Calculated properties

According to DFT-HSE06, Li2CdSiSe4 [P21] has a calculated band-gap energy of 3.41 eV.
According to DFT-r2SCAN, C3 N1 Zr4 [Pm-3m, No. 221] has a calculated band-gap energy of 0.00 eV.
According to DFT-HSE06, Mg1 O2 Ti1 [P-6m2, No. 187] has a calculated band-gap energy of 1.47 eV.
At the DFT-r2SCAN level, Ca3Ce2NpN6 [C2/m] shows a calculated band-gap energy of 0.52 eV.
As measured, unstrained MoB (α, I41/amd) has a band gap of 0 eV (metallic, no gap). According to DFT-HSE06, alpha-MoB (ε_[001] = -3%, uniaxial) has a calculated band-gap energy of 0.00 eV.
According to DFT-HSE06, Rh3 Sb1 Te1 [Pmc2₁, No. 26] has a calculated band-gap energy of 0.00 eV.
At the r²SCANh level, Ca2NbO4 [Pbam] shows a calculated band-gap energy of 1.63 eV.
According to GW (G₀W₀@PBE), Re1 S3 Ta1 Te1 [P3m1, No. 156] has a calculated band-gap energy of 0.00 eV.